{"formula": "hafnium zirconium molybdenum nitride (HfZrMo4N6)", "sg": "C2/m, monoclinic", "xc": "r2SCAN", "volume of the conventional unit cell (24 atoms) [Å³]": 260.8}
{"formula": "strontium titanium zirconium oxide (Sr2TiZrO6)", "sg": "P4/mmm, tetragonal", "xc": "rigid-ion Morse (force field)", "volume of the conventional unit cell [Å³]": 133.2, "number of atoms in the cell": 10}
{"formula": "LiTlZrCl6", "sg": "P-31c", "xc": "r2SCAN+rVV10", "volume of the conventional unit cell (Z = 2) [Å³]": 502.4}
{"formula": "HgBr3", "sg": "C2", "xc": "PET-OMAD-S (machine-learned potential)", "remark": "doubtful: it relaxed to a cell whose proportions differ from the given one's by over 8%", "volume of the conventional unit cell [Å³]": 557.5, "number of formula units Z": 4}
{"formula": "In3Ba2SrAsSb2", "sg": "Amm2, orthorhombic", "xc": "PET-OMat-S (machine-learned potential)", "remark": "doubtful: it relaxed to a cell whose proportions differ from the given one's by over 8%", "volume of the conventional unit cell [Å³]": 602.4, "number of atoms in the cell": 18}
{"formula": "Pa2BeB10", "sg": "I4/mmm", "xc": "r2SCAN", "volume of the conventional unit cell (Z = 2) [Å³]": 246.7, "volume per atom [Å³]": 9.490}
{"formula": "Ga5B3N7P", "sg": "P3m1, trigonal", "xc": "r2SCAN+rVV10", "volume of the conventional unit cell [Å³]": 166.4, "number of formula units Z": 1}
{"formula": "Cu3TaTe2S2", "sg": "Cmm2, orthorhombic", "xc": "r2SCAN", "volume of the conventional unit cell [Å³]": 376.6, "number of atoms in the cell": 16}